CF5MnO3Sr2 (P21/c) by Boltzmann equation in r2SCAN+U → share of the lattice thermal conductivity that is tunnelling between modes at 300 K by the Boltzmann equation in r2SCAN+U 49.05 %, mean width of the phonons, as a share of their frequency, in r2SCAN+U at 300 K 6.2 %
Cu5V2O10 (P-1) by Boltzmann equation in r2SCAN+U → share of the lattice thermal conductivity that is tunnelling between modes at 300 K by the Boltzmann equation in r2SCAN+U 22.00 %, mean width of the phonons, as a share of their frequency, at 300 K by the Boltzmann equation in r2SCAN+U 4.50 %